DFT results

DFT (LDA) predicts that Rb2CsScF6 [#87] has a volume of the unit cell of 371.8 Å³ and a number of atoms in the cell of 20.
DFT-PBE gives rutile GeO2 a cell volume (6 atoms) of 58.62 Å³.
DFT-PBEsol predicts that YPd2Si2 [#139] has a unit cell volume of 166.4 Å³, a number of atoms in the cell of 10 and a volume per atom of 16.64 Å³.
PET-OMAD-S+D3(BJ) (machine-learned potential) gives ZrSSe [P3m1] a cell volume V (Z = 1) of 64.57 Å³ and a volume per atom of 21.52 Å³.